DFT results

r2SCAN and r2SCAN+rVV10 gives praseodymium tribromide (PrBr3) [P6_3/m] a static εr of 9. r2SCAN+U and HSE06 predicts that BaSr2Mn2Si4O14 [C2] has a static εr of 9. r2SCAN+D3(BJ) predicts that BaMgBiF [P4/nmm] has a static εr of 15. r²SCAN predicts that NbRhSn [F-43m] has a static εr of 32. GGA-PBEsol predicts that In3GaAlP5 [Imm2] (remark: doubtful) has a static εr of 13. r2SCAN+U and HSE06 gives BaMnIrO6 [P312] a static εr of 15. r2SCAN and r2SCAN+rVV10 gives BaP [P-62m] a static εr of 14. GGA-PBEsol gives Sc2GeO5 [Cmc21] a static εr of 15.